DFT-HSE06 predicts that the (Si_Hf–Ba_Hf) defect complex in monoclinic hafnium oxide (space group No. 14) (remark: the host may rearrange around Ba_Hf–Si_Hf(0)) has a transition level (0/2-) above E_v of 1.90 eV and a transition level (0/2-) below E_c of 3.78 eV.